{"formula": "InGeO3", "sg": "C2/c", "xc": "r²SCAN", "electrons per atom (filled shells, Ge 4p)": 1.0, "band centre from the valence band top (filled shells, Ge 4p) [eV]": -5.98, "electrons per atom (filled shells, O 2p)": 5.0, "band centre from the valence band top (filled shells, O 2p) [eV]": -4.24}
{"formula": "BaSi2", "sg": "P6/mmm", "xc": "r²SCAN", "electrons per atom (filled shells, Ba 5p)": 6.0, "band centre from the Fermi level (filled shells, Ba 5p) [eV]": -13.73, "electrons per atom (filled shells, Si 3p)": 3.3, "band centre from the Fermi level (filled shells, Si 3p) [eV]": -3.68}
{"formula": "Hf3Rh2CuZn3", "sg": "P-62m", "xc": "r²SCAN", "electrons per atom (filled shells, Zn 3d)": 9.9, "band centre from the Fermi level (filled shells, Zn 3d) [eV]": -7.32}
{"formula": "InGaSn3", "sg": "P2_1/m", "xc": "r²SCAN", "electrons per atom (filled shells, In 5s)": 1.4, "band centre from the Fermi level (filled shells, In 5s) [eV]": -4.57, "electrons per atom (filled shells, In 5p)": 1.6, "band centre from the Fermi level (filled shells, In 5p) [eV]": -3.76, "electrons per atom (filled shells, Ga 4s)": 1.3, "band centre from the Fermi level (filled shells, Ga 4s) [eV]": -5.66}
{"formula": "Sr3Mg2Au3Sn", "sg": "Amm2", "xc": "r²SCAN", "electrons per atom (filled shells, Au 5d)": 9.8, "band centre from the Fermi level (filled shells, Au 5d) [eV]": -4.76, "electrons per atom (filled shells, Sn 5s)": 1.8, "band centre from the Fermi level (filled shells, Sn 5s) [eV]": -7.06, "electrons per atom (filled shells, Sn 5p)": 3.8, "band centre from the Fermi level (filled shells, Sn 5p) [eV]": -1.96}
{"formula": "Gd4SiCl6", "sg": "Pbam", "xc": "r²SCAN+rVV10", "electrons per atom (filled shells, Gd 5d)": 1.8, "band centre from the Fermi level (filled shells, Gd 5d) [eV]": -3.42, "electrons per atom (filled shells, Gd 4f)": 7.1, "band centre from the Fermi level (filled shells, Gd 4f) [eV]": -6.02, "electrons per atom (filled shells, Si 3p)": 3.1, "band centre from the Fermi level (filled shells, Si 3p) [eV]": -2.04}
{"formula": "Sc6PdP2S3", "sg": "C2/m", "xc": "r²SCAN", "electrons per atom (filled shells, S 3p)": 4.8, "band centre from the Fermi level (filled shells, S 3p) [eV]": -5.20}
{"formula": "La3ScSb4", "sg": "P2/c", "xc": "r²SCAN+rVV10", "electrons per atom (filled shells, La 5d)": 2.0, "electrons per atom (filled shells, La 4f)": 0.2, "band centre from the Fermi level (filled shells, La 4f) [eV]": -1.26, "electrons per atom (filled shells, Sc 3d)": 1.6, "band centre from the Fermi level (filled shells, Sc 3d) [eV]": -1.62, "electrons per atom (filled shells, Sb 5s)": 1.5}
{"formula": "C6H8F5NS", "sg": "P-1", "xc": "r²SCAN+rVV10", "electrons per atom (filled shells, C 2p)": 2.8, "band centre from the valence band top (filled shells, C 2p) [eV]": -4.23, "electrons per atom (filled shells, H 1s)": 0.6, "band centre from the valence band top (filled shells, H 1s) [eV]": -5.12, "electrons per atom (filled shells, N 2p)": 3.5, "band centre from the valence band top (filled shells, N 2p) [eV]": -6.06}
{"formula": "Ba2Ag5Zn5", "sg": "Amm2", "xc": "r²SCAN", "electrons per atom (filled shells, Ba 5p)": 6.0, "band centre from the Fermi level (filled shells, Ba 5p) [eV]": -14.13, "electrons per atom (filled shells, Ag 4d)": 9.9, "band centre from the Fermi level (filled shells, Ag 4d) [eV]": -5.13, "electrons per atom (filled shells, Zn 3d)": 10, "band centre from the Fermi level (filled shells, Zn 3d) [eV]": -7.55}
{"formula": "BaIrCuAl5", "sg": "Imm2", "xc": "r²SCAN", "electrons per atom (filled shells, Ba 5p)": 5.9, "band centre from the Fermi level (filled shells, Ba 5p) [eV]": -13.23, "electrons per atom (filled shells, Ir 5d)": 8.3, "band centre from the Fermi level (filled shells, Ir 5d) [eV]": -3.26, "electrons per atom (filled shells, Cu 3d)": 9.7, "band centre from the Fermi level (filled shells, Cu 3d) [eV]": -3.96}
{"formula": "C6H5BrN2O2", "sg": "Pna21", "xc": "r²SCAN+rVV10", "electrons per atom (filled shells, N 2p)": 2.9, "band centre from the valence band top (filled shells, N 2p) [eV]": -6.64, "electrons per atom (filled shells, Br 4p)": 5.0, "band centre from the valence band top (filled shells, Br 4p) [eV]": -2.71}
{"formula": "SnVSe2", "sg": "P63/mmc", "xc": "r²SCAN", "electrons per atom (filled shells, Se 4p)": 4.5, "band centre from the Fermi level (filled shells, Se 4p) [eV]": -3.59}
{"formula": "La4B6O15", "sg": "C2/c", "xc": "r²SCAN", "electrons per atom (filled shells, La 5d)": 1.1, "band centre from the valence band top (filled shells, La 5d) [eV]": -2.59, "electrons per atom (filled shells, La 4f)": 0.2, "band centre from the valence band top (filled shells, La 4f) [eV]": -1.62, "electrons per atom (filled shells, B 2p)": 1.0, "band centre from the valence band top (filled shells, B 2p) [eV]": -5.15}
{"formula": "Mg3Au5", "sg": "Cmmm", "xc": "r²SCAN", "electrons per atom (filled shells, Au 5d)": 9.8, "band centre from the Fermi level (filled shells, Au 5d) [eV]": -4.92}
{"formula": "MgFeRhPt", "sg": "F-43m", "xc": "r²SCAN", "electrons per atom (filled shells, Fe 3d)": 6.4, "band centre from the Fermi level (filled shells, Fe 3d) [eV]": -4.32, "electrons per atom (filled shells, Rh 4d)": 8.6, "band centre from the Fermi level (filled shells, Rh 4d) [eV]": -2.88, "electrons per atom (filled shells, Pt 5d)": 9.2, "band centre from the Fermi level (filled shells, Pt 5d) [eV]": -4.08}
{"formula": "CsRbCoI4", "sg": "P2_1/m", "xc": "r²SCAN+U+rVV10", "electrons per atom (filled shells, I 5p)": 5.6, "band centre from the valence band top (filled shells, I 5p) [eV]": -1.16}
{"formula": "Rb2KRhH6", "sg": "Fm-3m", "xc": "r²SCAN", "electrons per atom (filled shells, H 1s)": 1.3, "band centre from the valence band top (filled shells, H 1s) [eV]": -1.83}
{"formula": "Ni12Pt3Zn", "sg": "P4/mmm", "xc": "r²SCAN", "electrons per atom (filled shells, Ni 3d)": 8.8, "band centre from the Fermi level (filled shells, Ni 3d) [eV]": -2.14, "electrons per atom (filled shells, Pt 5d)": 9.1, "band centre from the Fermi level (filled shells, Pt 5d) [eV]": -4.04, "electrons per atom (filled shells, Zn 3d)": 10, "band centre from the Fermi level (filled shells, Zn 3d) [eV]": -7.37}
{"formula": "C6H2O2F4", "sg": "P2_1/c", "xc": "r²SCAN+rVV10", "electrons per atom (filled shells, C 2p)": 2.3, "band centre from the valence band top (filled shells, C 2p) [eV]": -6.15, "electrons per atom (filled shells, H 1s)": 0.4, "band centre from the valence band top (filled shells, H 1s) [eV]": -9.01, "electrons per atom (filled shells, O 2p)": 4.7, "band centre from the valence band top (filled shells, O 2p) [eV]": -5.67}
{"formula": "KAgCmTe3", "sg": "Cmcm", "xc": "r²SCAN+rVV10", "electrons per atom (filled shells, K 3p)": 6.0, "band centre from the Fermi level (filled shells, K 3p) [eV]": -13.66, "electrons per atom (filled shells, Ag 4d)": 9.8, "band centre from the Fermi level (filled shells, Ag 4d) [eV]": -4.03, "electrons per atom (filled shells, Cm 6d)": 2.1, "electrons per atom (filled shells, Cm 5f)": 7.1}
{"formula": "Pb3Pa2Se8", "sg": "C2/m", "xc": "r²SCAN+rVV10", "electrons per atom (filled shells, Se 4p)": 4.4, "band centre from the valence band top (filled shells, Se 4p) [eV]": -2.06}
{"formula": "Pd2Pt7GaSb2", "sg": "Cmmm", "xc": "r²SCAN", "electrons per atom (filled shells, Pd 4d)": 9.3, "band centre from the Fermi level (filled shells, Pd 4d) [eV]": -3.12, "electrons per atom (filled shells, Pt 5d)": 9.0, "band centre from the Fermi level (filled shells, Pt 5d) [eV]": -3.25, "electrons per atom (filled shells, Ga 4s)": 1.2, "band centre from the Fermi level (filled shells, Ga 4s) [eV]": -7.13}
{"formula": "Tb6OsI10", "sg": "P-1", "xc": "r²SCAN+rVV10", "electrons per atom (filled shells, Tb 5d)": 2.1, "electrons per atom (filled shells, Os 5d)": 7.0, "band centre from the valence band top (filled shells, Os 5d) [eV]": -2.26, "electrons per atom (filled shells, I 5p)": 5.3, "band centre from the valence band top (filled shells, I 5p) [eV]": -4.12}
{"formula": "Ag4AuTe5", "sg": "I4/m", "xc": "r²SCAN+rVV10", "electrons per atom (filled shells, Te 5p)": 4.5, "band centre from the Fermi level (filled shells, Te 5p) [eV]": -3.02}
{"formula": "ThB12H12", "sg": "Cc", "xc": "r²SCAN", "electrons per atom (filled shells, H 1s)": 0.9, "band centre from the valence band top (filled shells, H 1s) [eV]": -7.63}
{"formula": "VRuRhAl", "sg": "F-43m", "xc": "r²SCAN", "electrons per atom (filled shells, V 3d)": 3.7, "band centre from the Fermi level (filled shells, V 3d) [eV]": -2.68, "electrons per atom (filled shells, Ru 4d)": 7.5, "band centre from the Fermi level (filled shells, Ru 4d) [eV]": -3.21, "electrons per atom (filled shells, Rh 4d)": 8.3, "band centre from the Fermi level (filled shells, Rh 4d) [eV]": -3.80}
{"formula": "La2Cu5Au5", "sg": "Pmmm", "xc": "r²SCAN", "electrons per atom (filled shells, Au 5d)": 9.6, "band centre from the Fermi level (filled shells, Au 5d) [eV]": -5.11}
{"formula": "Ba3Fe2HfO9", "sg": "P-3m1", "xc": "r²SCAN+U", "electrons per atom (filled shells, O 2p)": 5.1, "band centre from the Fermi level (filled shells, O 2p) [eV]": -2.02}
{"formula": "Ni5ZnSe", "sg": "P4/mmm", "xc": "r²SCAN", "electrons per atom (filled shells, Ni 3d)": 8.9, "band centre from the Fermi level (filled shells, Ni 3d) [eV]": -1.77, "electrons per atom (filled shells, Zn 3d)": 10, "band centre from the Fermi level (filled shells, Zn 3d) [eV]": -7.06, "electrons per atom (filled shells, Se 4p)": 4.6, "band centre from the Fermi level (filled shells, Se 4p) [eV]": -6.15}
{"formula": "La2RhP", "sg": "Amm2", "xc": "r²SCAN", "electrons per atom (filled shells, P 3p)": 3.8, "band centre from the Fermi level (filled shells, P 3p) [eV]": -2.78}
{"formula": "Sr4Au2O", "sg": "I4/mmm", "xc": "r²SCAN", "electrons per atom (filled shells, Au 5d)": 9.9, "band centre from the Fermi level (filled shells, Au 5d) [eV]": -4.73, "electrons per atom (filled shells, O 2p)": 5.4, "band centre from the Fermi level (filled shells, O 2p) [eV]": -4.12}